Simulation summary

compound & symmetry & theory & result \\
\hline
NaZnMoO4(OH) & Pnma & HSE06 hybrid DFT & optical permittivity ε$_{opt}$ 3.08; real part of the refractive index 1.76; birefringence magnitude 0.066; sub-gap reflectivity R 0.075; high-frequency polarizability α$_{∞}$ 10.8 Å³ per formula unit \\
CaRh2O4 & Pnma & HSE06 hybrid DFT & optical permittivity ε$_{opt}$ 6.18; real part of the refractive index 2.49; birefringence magnitude 0.196; sub-gap reflectivity R 0.182; high-frequency polarizability α$_{∞}$ 11.5 Å³ per formula unit \\
B2 Ba2 O6 Sr1 & C2/m & HSE06 hybrid DFT & optical permittivity ε$_{opt}$ 3.06; real part of the refractive index 1.75; birefringence magnitude 0.098; sub-gap reflectivity R 0.074; high-frequency polarizability α$_{∞}$ 15.7 Å³ per formula unit \\
GdRuO4 & C2/c & r2SCAN and HSE06 & optical permittivity ε$_{opt}$ 5.87; ionic permittivity 13.0; real part of the refractive index 2.42; birefringence magnitude 0.419; sub-gap reflectivity R 0.173; high-frequency polarizability α$_{∞}$ 10.9 Å³ per formula unit \\
H1 Li1 Mn1 O5 S1 & P2$_{1}$/c & r2SCAN+U and HSE06 & optical permittivity ε$_{opt}$ 2.58; ionic permittivity 4.13; real part of the refractive index 1.61; birefringence magnitude 0.015; sub-gap reflectivity R 0.054; high-frequency polarizability α$_{∞}$ 7.86 Å³ per formula unit \\
C10H14CdN4O4 & P-1 & r2SCAN and r2SCAN+rVV10 & optical permittivity ε$_{opt}$ 2.61; ionic permittivity 1.53; real part of the refractive index 1.61; birefringence magnitude 0.189; sub-gap reflectivity R 0.055; high-frequency polarizability α$_{∞}$ 25.6 Å³ per formula unit \\
α-P3N5 & C2/c & r2SCAN meta-GGA & optical permittivity ε$_{opt}$ 3.78; ionic permittivity 4.26; real part of the refractive index 1.94; birefringence magnitude 0.120; sub-gap reflectivity R 0.103; high-frequency polarizability α$_{∞}$ 11.3 Å³ per formula unit \\